First-principles data

| Formula | Symmetry | Method | Result |
|---|---|---|---|
| intermetallic Pt₄AgTi₃Cu₂ | Pmmm | GGA-PBEsol | cell volume V 145.3 Å³; number of atoms in the cell 10; volume per atom 14.53 Å³ |
| trigonal Te | P3121 | GGA-PBE | cell volume V (3 atoms) 104.9 Å³; volume per atom 34.98 Å³ |
| Sn₁₆Be₁₅BP₃₂ | P4̄ | r²SCAN | cell volume V 1262 Å³; number of formula units Z 1 |
| Pb₅STe₃Se | Imm2 | SevenNet-l3i5 (machine-learned potential) | cell volume V 651.5 Å³; number of formula units Z 2 |
| CaInCl3 | Cmcm | r²SCAN | cell volume V 571.4 Å³; number of formula units Z 4 |
| ordered AlAs₀.₇₅Sb₀.₂₅ | Pmm2 | PET-OMAD-S (machine-learned potential) | cell volume V 194.6 Å³; number of atoms in the cell 8; volume per atom 24.33 Å³ |
| Sn₂GePb | I4̄2d | LDA | cell volume V (16 atoms) 518.9 Å³ |
| strontium gallium arsenide SrGa₂As₂ | R3̄m | GGA-PBE | cell volume V (hexagonal axes) 378.4 Å³; number of atoms in the cell 15; volume per atom 25.23 Å³ |
| barium nickel fluoride Ba₄Ni₃F₁₄ | P6̄2m | PBE+U | cell volume V (21 atoms) 329.3 Å³; volume per atom 15.68 Å³ |
| intermetallic Nb₆Ru₅Ir | Cm | r²SCAN | cell volume V 379.7 Å³; number of atoms in the cell 24 |
| intermetallic ScCu₂Al | Fm3̄m | r²SCAN | cell volume V (Z = 4) 233.3 Å³ |
| NaB3S5 | Pna21 | r2SCAN+rVV10 | cell volume V (36 atoms) 672.5 Å³ |
| intermetallic YScAu₄ | C2/m | HSE06 | cell volume V 235.6 Å³; number of atoms in the cell 12 |
| lanthanum iron cobalt phosphide LaFeCoP₂ | I4̄m2 | r²SCAN | cell volume V (Z = 2) 158.1 Å³; volume per atom 15.81 Å³ |
| zinc fluoride | I4̄2d | GGA-PBE | cell volume V 295.3 Å³; number of atoms in the cell 12 |
| ZrNbGeS6 | P3m1 | rVV10 | cell volume V (9 atoms) 188.9 Å³; volume per atom 20.99 Å³ |
| ScSbSeTe₂ | C2/m | HSE06+D3(BJ) | cell volume V (20 atoms) 557.7 Å³ |
| HfV10O27 | P1 | HSE06 | cell volume V (38 atoms) 754.7 Å³; volume per atom 19.86 Å³ |
| Mn₄GeSe₂ | I4/mmm | r²SCAN | cell volume V 304.1 Å³; number of formula units Z 2; volume per atom 21.72 Å³ |
| karrooite (magnesium dititanate) | Cmcm | rigid-ion Morse (force field) | cell volume V (32 atoms) 372.8 Å³ |
| CsHg2AlF6 | P42/mmc | r²SCAN | cell volume V 339.2 Å³; number of atoms in the cell 20; volume per atom 16.96 Å³ |
| rock-salt aluminum arsenide | Fm3̄m | r²SCAN | cell volume V 145.2 Å³; number of formula units Z 4 |
| Cr11Si5 | Pm-3m | MACE-MPA-0 (machine-learned potential) | cell volume V 183.1 Å³; number of formula units Z 1 |
| vanadium molybdenum oxide V₂MoO₈ | Cmm2 | PET-MAD-S 1.6 (machine-learned potential) | cell volume V 293.4 Å³; number of atoms in the cell 22 |
| intermetallic Lu₃In₅ | Cmmm | BEEF-vdW | cell volume V (16 atoms) 406.9 Å³ |
| Mg₂SSe | Pmmn | SevenNet-0 (machine-learned potential) | cell volume V 155.3 Å³; number of formula units Z 2 |
| manganese nickel silicide MnNiSi₄ | P4/mmm | BEEF-vdW | cell volume V 78.23 Å³; number of formula units Z 1 |
| ordered Mg₀.₈Zn₀.₂S₀.₄Se₀.₆ | Imm2 | GGA-PBEsol | cell volume V 477.7 Å³; number of atoms in the cell 20 |
| niobium vanadium carbide Nb₄VC₅ | R3̄m | PET-MAD-S 1.6 (machine-learned potential) | cell volume V (hexagonal axes, 30 atoms) 326.4 Å³; volume per atom 10.88 Å³ |
| HfPtTe4 | P2/m | PBE+D3(BJ) | cell volume V (Z = 1) 160.8 Å³; volume per atom 26.81 Å³ |
| intermetallic TiMnFe₄ | P3m1 | r²SCAN | cell volume V 76.32 Å³; number of formula units Z 1; volume per atom 12.72 Å³ |
| GaSiO₃ | P1 | r²SCAN | cell volume V (20 atoms) 297.6 Å³ |